Computed values

crystal, space group, theory, result
LiScO2, R-3m, r²SCAN, "cell volume V (hexagonal axes, 12 atoms) 121.3 Å³; volume per atom 10.11 Å³"
Pb3SnTe4, Pm-3m, r2SCAN+rVV10, conventional cell volume 268.9 Å³; number of formula units Z 1
Zr2N2Te, P63/mmc, r²SCAN, volume of the conventional unit cell (10 atoms) 167.5 Å³
β-SiB3, -, r2SCAN+rVV10, unit-cell volume (64 atoms) 649.6 Å³
FeRuAl2, P4/mmm, GGA-PBEsol, unit-cell volume 50.13 Å³; number of atoms in the cell 4
Y3BiO4Se2, #38, mBEEF, cell volume 358.9 Å³; number of formula units Z 2; volume per atom 17.95 Å³
LiAgO, I4/mmm, MACE-MPA-0+D3(BJ) (machine-learned potential), volume of the unit cell 317.3 Å³; number of formula units Z 8; volume per atom 13.22 Å³
CH7P7O4, #7, r2SCAN+D3(BJ), volume of the unit cell (38 atoms) 546.7 Å³
NaAlSe2, #140, r²SCAN, unit cell volume (Z = 4) 369.8 Å³
K8At3Br4, #12, r2SCAN+rVV10, unit-cell volume (Z = 2) 1294 Å³
La3As2Se, #12, HSEsol+SOC, cell volume V (12 atoms) 339.2 Å³
Cu8SnSi, #83, r²SCAN, cell volume V (10 atoms) 125.2 Å³
In3AlBi4, R3m, r²SCAN, unit cell volume (hexagonal axes) 886.7 Å³; number of atoms in the cell 24
Ga2AlSb3, #44, GGA-PBE, volume of the unit cell (12 atoms) 361.0 Å³; volume per atom 30.08 Å³
RuCuNb2, #123, PET-OMat-S (machine-learned potential), cell volume V 62.77 Å³; number of formula units Z 1
UO2(H3PO2)(H2PO2)2, #19, r²SCAN, unit-cell volume (76 atoms) 905.2 Å³; volume per atom 11.91 Å³
Sr2PtIrO5, #123, r²SCAN, cell volume (9 atoms) 122.8 Å³; volume per atom 13.64 Å³
HfRuSi, #62, LDA, cell volume 182.4 Å³; number of formula units Z 4
Ag5Fe3Al2S10, #6, r²SCAN, volume of the conventional unit cell (20 atoms) 420.4 Å³; volume per atom 21.02 Å³
Cs3Sb2, #15, r2SCAN+rVV10, unit cell volume (Z = 4) 961.4 Å³
AuCdGaTe3, Cm, GAM, cell volume V (Z = 2) 420.9 Å³
MgCdSi, P4/nmm, r²SCAN, conventional cell volume 128.8 Å³; number of formula units Z 2
BaCaMg2Au4Sn2, #21, GGA-PBEsol, unit-cell volume (20 atoms) 474.9 Å³; volume per atom 23.75 Å³
La4Ru2Ag, #9, r²SCAN, cell volume V (Z = 4) 770.8 Å³